DFT results

crystal & symmetry & theory & electronic heat capacity coefficient [mJ/(mol K²)] \\
\hline
Bi2Ti2ZrSc & I4mm & PBEsol+DMFT & 16.938 \\
Ga2Ti6C & Fm-3m & PBEsol+DMFT & 71.091 \\
CoAu2SnIn & P3m1 & PBEsol+DMFT & 14.725 \\
Cu3AgCo & R3m & PBEsol+DMFT & 48.515 \\